Compound  Symmetry  Method  Cell volume (Z = 2) [Å³]
Cu3AgZn2Si2Te8  C2  DFT-r2SCAN  876.5